Computed values

ScAl2 (P6/mmm, hexagonal) | r2SCAN, harmonic, at constant volume | C_V(298 K) from r2SCAN harmonic phonons 66.3 J/(mol K)
La2Ni3CuP4 (P-4m2, tetragonal) | a learned potential, quasi-harmonic to first order, at constant pressure, on a structure that the potential relaxed and DFT didn't | constant-pressure heat capacity at 300 K from a machine-learning potential 234 J/(mol K)
Mg2CdZn3 (P63/mmc, hexagonal) | PBEsol, harmonic | ratio of upper to lower edge frequency of the lowest phonon band gap (PBEsol, 1 if no gap) 1 | ZPE (PBEsol) 25.9 meV/atom | phonon entropy at 298 K calculated with the PBEsol functional 226.8 J/(mol K)
HgBeCl4 (P42/m) | a learned potential, harmonic, on a structure that the potential relaxed and DFT didn't | upper-to-lower edge frequency ratio of the lowest phonon band gap (machine-learning potential, 1 if no gap) 1.03 | MLIP zero-point energy E_ZPE 40.3 meV/atom | vibrational contribution to the entropy at T = 298 K (ML potential) 230.4 J/(mol K)
CsClF (I4/mmm, tetragonal) | a learned potential, harmonic, at constant volume, on a structure that the potential relaxed and DFT didn't | harmonic heat capacity at 298 K by a learned potential 71.1 J/(mol K)
galena (lead sulfide) (PbS) | DFT (PBEsol) | direction-averaged CLTE at 300 K 18.52 10⁻⁶/K | Grüneisen parameter at 300 K 2.143 | heat capacity C_p at 300 K 50.02 J/(mol K) | entropy S at T = 298.15 K 88.54 J/(mol K) [lab value: linear thermal expansion coefficient 20.14 10⁻⁶/K (galena, 313 K), Grüneisen parameter 2 (NaCl type), heat capacity 47.8 J/(mol K) (NaCl type, 300 K), standard entropy 91.7 J/(mol K) (galena, 298.15 K)]
ilmenite magnesium metastannate (MgSnO3) | PBEsol, quasi-harmonic to first order, at constant pressure, with the electrons' part, if any | isobaric heat capacity C_p at 300 K (PBEsol) 96.5 J/(mol K)
antifluorite Li2S (Fm-3m) | PET-OMAD-S (machine-learned potential) | direction-averaged CLTE at 300 K 25.45 10⁻⁶/K | Grüneisen parameter at 300 K 1.300 | heat capacity C_p at 300 K 64.50 J/(mol K) | entropy S at T = 298.15 K 59.94 J/(mol K) [lab value: standard entropy 61 J/(mol K) (298 K)]